Computed values

## Hf₂GaLiO₆ (P4/mmm)
PBE results
unit cell volume: 136.0 Å³
number of atoms in the cell: 10
volume per atom: 13.60 Å³

## Cs2Zn3N2O (P6/mmm)
MACE-MPA-0 (machine-learned potential) results
unit-cell volume (8 atoms): 234.7 Å³

## InAu₄Ag₂ (Cm)
PET-OMAD-S (machine-learned potential) results
volume of the unit cell (14 atoms): 243.1 Å³
volume per atom: 17.36 Å³

## Be₂CaNa₂F₈ (R-3m)
PBEsol results
volume of the conventional unit cell (hexagonal axes, Z = 3): 432.6 Å³

## PtTa₄ (P-1)
PBEsol results
unit cell volume: 85.30 Å³
number of formula units Z: 1

## Ni₄Lu₃YSb₄ (P-43m)
PBEsol results
unit-cell volume: 238.5 Å³
number of formula units Z: 1

## AlAu₃ (P-6m2)
MACE-MPA-0 (machine-learned potential) results
cell volume (4 atoms): 71.43 Å³
volume per atom: 17.86 Å³

## ZnBaOTe (P6₃mc)
r2SCAN results
unit cell volume (Z = 2): 207.3 Å³

## InSmPbBr₆ (P-31c)
r²SCAN+rVV10 results
unit-cell volume: 669.1 Å³
number of atoms in the cell: 18
volume per atom: 37.17 Å³

## Co₁₂TbB₆ (R-3m)
r2SCAN results
unit-cell volume (hexagonal axes): 556.3 Å³
number of atoms in the cell: 57

## SnIn₂ZnSb₄ (I-42m)
r²SCAN+rVV10 results
unit cell volume: 525.6 Å³
number of formula units Z: 2

## SrCuSi3 (I4mm)
PBEsol results
unit-cell volume (Z = 2): 174.9 Å³
volume per atom: 17.49 Å³

## RuCo₂Si₆ (P-3m1)
PET-OMat-S (machine-learned potential) results
unit cell volume: 122.7 Å³
number of formula units Z: 1

## ThCr2B6 (Immm)
r2SCAN results
volume of the conventional unit cell: 169.9 Å³
number of atoms in the cell: 18

## Ga2CrAlO6 (R3)
OFR2 results
cell volume V (hexagonal axes): 281.8 Å³
number of atoms in the cell: 30

## PtHfSi (Pnma)
PET-OMat-S (machine-learned potential) results
cell volume V: 194.4 Å³
number of formula units Z: 4

## PbZr₂GeS₆Se₂ (Cm)
optB86b-vdW results
cell volume V (24 atoms): 564.4 Å³

## Al₂BP₃ (Imm2)
LDA results
cell volume V (Z = 2): 202.3 Å³

## Hf₂S (P6₃/mmc)
PBE results
cell volume: 117.3 Å³
number of formula units Z: 2

## Al₂InNAs₂ (P3m1)
LDA results
unit cell volume (6 atoms): 118.2 Å³
volume per atom: 19.70 Å³

## Cs3RbS2 (P-4m2)
PET-OMAD-S (machine-learned potential) results
unit cell volume: 249.1 Å³
number of atoms in the cell: 6
volume per atom: 41.52 Å³

## SnGeSTe (Cm)
PBE results
unit cell volume: 216.0 Å³
number of atoms in the cell: 8

## Bi₆BaK (Fm-3m)
r2SCAN results
conventional cell volume (Z = 4): 1060 Å³

## Ru₃VTa₂ (C2/m)
PBE results
unit cell volume: 367.7 Å³
number of atoms in the cell: 24